First-principles data

r2SCAN+SOC gives p-type carriers in AlGaP₂ in P4̄m2 a S (900 K, doping 1e+18 cm⁻³) of 711 μV K⁻¹, a S (900 K, doping 1e+19 cm⁻³) of 513 μV K⁻¹, a S (900 K, doping 1e+20 cm⁻³) of 317 μV K⁻¹ and a S (900 K, doping 1e+21 cm⁻³) of 137 μV K⁻¹. r2SCAN+SOC predicts that n-type carriers in InBa₂O₃Br in P4/nmm has a S (900 K, doping 1e+18 cm⁻³) of -528 μV K⁻¹, a S (900 K, doping 1e+19 cm⁻³) of -333 μV K⁻¹ and a S (900 K, doping 1e+20 cm⁻³) of -159 μV K⁻¹. HSE06+SOC gives p-type carriers in orthorhombic zinc germanium dinitride in Pna2₁ a S (900 K, doping 1e+18 cm⁻³) of 762 μV K⁻¹, a S (900 K, doping 1e+19 cm⁻³) of 564 μV K⁻¹, a S (900 K, doping 1e+20 cm⁻³) of 368 μV K⁻¹ and a S (900 K, doping 1e+21 cm⁻³) of 184 μV K⁻¹. r2SCAN+SOC predicts that n-type carriers in hexagonal tricopper phosphide (remark: The undoped crystal's own electrons and holes change the coefficient by 10 μV/K or more up to 10²⁰ per cm³ at 300 K, up to 10²¹ at 600 K and up to 10²¹ at 900 K, and the second set's often at heavier doping and lower temperature too. Those values, of which some even have their sign reversed, hang on the overlap, and on giving electrons and holes the same relaxation time. r2SCAN can close a real gap) has a S (900 K, doping 1e+18 cm⁻³) of 33 μV K⁻¹, a S (900 K, doping 1e+19 cm⁻³) of 32 μV K⁻¹, a S (900 K, doping 1e+20 cm⁻³) of 28 μV K⁻¹ and a S (900 K, doping 1e+21 cm⁻³) of -35 μV K⁻¹. r2SCAN+SOC gives n-type carriers in marcasite-type ruthenium diphosphide in Pnnm (remark: The undoped crystal's own electrons and holes change the coefficient by 10 μV/K or more up to 10¹⁸ per cm³ at 600 K and up to 10¹⁹ at 900 K, and the second set's often at heavier doping and lower temperature too. Those values, of which some even have their sign reversed, hang on the gap, and on giving electrons and holes the same relaxation time. r2SCAN usually makes a gap too narrow. HSE06 gives these bands a gap of 1.05 eV) a S (900 K, doping 1e+18 cm⁻³) of 38 μV K⁻¹, a S (900 K, doping 1e+19 cm⁻³) of -285 μV K⁻¹, a S (900 K, doping 1e+20 cm⁻³) of -283 μV K⁻¹ and a S (900 K, doping 1e+21 cm⁻³) of -124 μV K⁻¹. HSE06+SOC predicts that p-type carriers in SnInRh₃Se₂ in R3̄m has a S (900 K, doping 1e+18 cm⁻³) of -20 μV K⁻¹, a S (900 K, doping 1e+19 cm⁻³) of -19 μV K⁻¹, a S (900 K, doping 1e+20 cm⁻³) of -13 μV K⁻¹ and a S (900 K, doping 1e+21 cm⁻³) of 43 μV K⁻¹. HSE06+SOC gives n-type carriers in orthorhombic potassium calcium trifluoride in Pnma a S (900 K, doping 1e+18 cm⁻³) of -562 μV K⁻¹, a S (900 K, doping 1e+19 cm⁻³) of -365 μV K⁻¹ and a S (900 K, doping 1e+20 cm⁻³) of -178 μV K⁻¹. r2SCAN+SOC gives n-type carriers in Ti₂HfO₆ in C2/m a S (900 K, doping 1e+18 cm⁻³) of -761 μV K⁻¹, a S (900 K, doping 1e+19 cm⁻³) of -563 μV K⁻¹, a S (900 K, doping 1e+20 cm⁻³) of -366 μV K⁻¹ and a S (900 K, doping 1e+21 cm⁻³) of -181 μV K⁻¹. r2SCAN+SOC gives electrons in CoAuS2 in P63/mmc (remark: The undoped crystal's own electrons and holes change the coefficient by 10 μV/K or more up to 10¹⁹ per cm³ at 600 K and up to 10²⁰ at 900 K, and the second set's often at heavier doping and lower temperature too. Those values hang on the gap, and on giving electrons and holes the same relaxation time. r2SCAN usually makes a gap too narrow. HSE06 gives these bands a gap of 1.17 eV) a S (900 K, doping 1e+19 cm⁻³) of -271 μV K⁻¹, a S (900 K, doping 1e+20 cm⁻³) of -346 μV K⁻¹ and a S (900 K, doping 1e+21 cm⁻³) of -178 μV K⁻¹. HSE06+SOC gives p-type carriers in diantimony trisulfide in P1̄ a S (900 K, doping 1e+18 cm⁻³) of 705 μV K⁻¹, a S (900 K, doping 1e+19 cm⁻³) of 507 μV K⁻¹, a S (900 K, doping 1e+20 cm⁻³) of 310 μV K⁻¹ and a S (900 K, doping 1e+21 cm⁻³) of 133 μV K⁻¹. HSE06+SOC gives p-type carriers in r-boron nitride a S (900 K, doping 1e+18 cm⁻³) of 792 μV K⁻¹, a S (900 K, doping 1e+19 cm⁻³) of 594 μV K⁻¹, a S (900 K, doping 1e+20 cm⁻³) of 396 μV K⁻¹ and a S (900 K, doping 1e+21 cm⁻³) of 199 μV K⁻¹. HSE06+SOC gives n-type carriers in double perovskite ReSr₂LiO₆ in I4/m a S (900 K, doping 1e+18 cm⁻³) of -762 μV K⁻¹, a S (900 K, doping 1e+19 cm⁻³) of -564 μV K⁻¹, a S (900 K, doping 1e+20 cm⁻³) of -367 μV K⁻¹ and a S (900 K, doping 1e+21 cm⁻³) of -179 μV K⁻¹. r2SCAN+SOC predicts that p-type carriers in lanthanum oxysulphate in C2/c has a S (900 K, doping 1e+18 cm⁻³) of 847 μV K⁻¹, a S (900 K, doping 1e+19 cm⁻³) of 649 μV K⁻¹, a S (900 K, doping 1e+20 cm⁻³) of 450 μV K⁻¹ and a S (900 K, doping 1e+21 cm⁻³) of 251 μV K⁻¹. HSE06+SOC gives n-type carriers in calcium titanium sulfide in Pnma a S (900 K, doping 1e+18 cm⁻³) of -629 μV K⁻¹, a S (900 K, doping 1e+19 cm⁻³) of -505 μV K⁻¹, a S (900 K, doping 1e+20 cm⁻³) of -309 μV K⁻¹ and a S (900 K, doping 1e+21 cm⁻³) of -125 μV K⁻¹. HSE06+SOC predicts that electrons in CsLaZnTe3 in Cmcm has a S (900 K, doping 1e+18 cm⁻³) of -628 μV K⁻¹, a S (900 K, doping 1e+19 cm⁻³) of -430 μV K⁻¹, a S (900 K, doping 1e+20 cm⁻³) of -235 μV K⁻¹ and a S (900 K, doping 1e+21 cm⁻³) of -84 μV K⁻¹. r2SCAN+SOC predicts that n-type carriers in Al₂BaTe₄ in Cccm has a S (900 K, doping 1e+18 cm⁻³) of -499 μV K⁻¹, a S (900 K, doping 1e+19 cm⁻³) of -304 μV K⁻¹ and a S (900 K, doping 1e+20 cm⁻³) of -133 μV K⁻¹. r2SCAN+SOC predicts that n-type carriers in PtPd₂MgO₆ in Cmmm (remark: The undoped crystal's own electrons and holes change the coefficient by 10 μV/K or more up to 10²⁰ per cm³ at 300 K, up to 10²¹ at 600 K and up to 10²¹ at 900 K, and the second set's often at heavier doping and lower temperature too. Those values, of which some even have their sign reversed, hang on the gap, and on giving electrons and holes the same relaxation time. r2SCAN usually makes a gap too narrow. HSE06 gives these bands a gap of 0.32 eV) has a S (900 K, doping 1e+18 cm⁻³) of 82 μV K⁻¹, a S (900 K, doping 1e+19 cm⁻³) of 81 μV K⁻¹, a S (900 K, doping 1e+20 cm⁻³) of 73 μV K⁻¹ and a S (900 K, doping 1e+21 cm⁻³) of -34 μV K⁻¹. HSE06+SOC gives electrons in Ba2Ca(BO3)2 in C2/m a S (900 K, doping 1e+18 cm⁻³) of -611 μV K⁻¹, a S (900 K, doping 1e+19 cm⁻³) of -414 μV K⁻¹, a S (900 K, doping 1e+20 cm⁻³) of -223 μV K⁻¹ and a S (900 K, doping 1e+21 cm⁻³) of -78 μV K⁻¹. r2SCAN+SOC predicts that p-type carriers in Y₂SiO₄Se in Pbcm has a S (900 K, doping 1e+18 cm⁻³) of 746 μV K⁻¹, a S (900 K, doping 1e+19 cm⁻³) of 547 μV K⁻¹, a S (900 K, doping 1e+20 cm⁻³) of 348 μV K⁻¹ and a S (900 K, doping 1e+21 cm⁻³) of 143 μV K⁻¹. r2SCAN+SOC gives n-type carriers in MgRb₂H₄ in Pnma a S (900 K, doping 1e+18 cm⁻³) of -690 μV K⁻¹, a S (900 K, doping 1e+19 cm⁻³) of -491 μV K⁻¹, a S (900 K, doping 1e+20 cm⁻³) of -294 μV K⁻¹ and a S (900 K, doping 1e+21 cm⁻³) of -112 μV K⁻¹. r2SCAN+SOC predicts that p-type carriers in B2 RhSc in Pm3̄m (remark: The undoped crystal's own electrons and holes change the coefficient by 10 μV/K or more up to 10²¹ per cm³ at 300 K, up to 10²¹ at 600 K and up to 10²¹ at 900 K, and the second set's often at heavier doping and lower temperature too. Those values, of which some even have their sign reversed, hang on the overlap, and on giving electrons and holes the same relaxation time) has a S (900 K, doping 1e+18 cm⁻³) of -8 μV K⁻¹, a S (900 K, doping 1e+19 cm⁻³) of -8 μV K⁻¹, a S (900 K, doping 1e+20 cm⁻³) of -8 μV K⁻¹ and a S (900 K, doping 1e+21 cm⁻³) of -1 μV K⁻¹. HSE06+SOC gives p-type carriers in MoV₂O₈ in Cmm2 a S (900 K, doping 1e+18 cm⁻³) of 770 μV K⁻¹, a S (900 K, doping 1e+19 cm⁻³) of 572 μV K⁻¹, a S (900 K, doping 1e+20 cm⁻³) of 374 μV K⁻¹ and a S (900 K, doping 1e+21 cm⁻³) of 180 μV K⁻¹. HSE06+SOC predicts that n-type carriers in GaAuSe₂ in P4₂/m has a S (900 K, doping 1e+18 cm⁻³) of -653 μV K⁻¹, a S (900 K, doping 1e+19 cm⁻³) of -455 μV K⁻¹, a S (900 K, doping 1e+20 cm⁻³) of -267 μV K⁻¹ and a S (900 K, doping 1e+21 cm⁻³) of -115 μV K⁻¹. r2SCAN+SOC predicts that p-type carriers in Ag₃SbO₄ in P4₁22 (remark: The undoped crystal's own electrons and holes change the coefficient by 10 μV/K or more up to 10¹⁹ per cm³ at 300 K, up to 10²⁰ at 600 K and up to 10²¹ at 900 K, and the second set's often at heavier doping and lower temperature too. Those values, of which some even have their sign reversed, hang on the gap, and on giving electrons and holes the same relaxation time. r2SCAN usually makes a gap too narrow. HSE06 gives these bands a gap of 1.04 eV) has a S (900 K, doping 1e+18 cm⁻³) of -161 μV K⁻¹, a S (900 K, doping 1e+19 cm⁻³) of -157 μV K⁻¹, a S (900 K, doping 1e+20 cm⁻³) of -52 μV K⁻¹ and a S (900 K, doping 1e+21 cm⁻³) of 169 μV K⁻¹.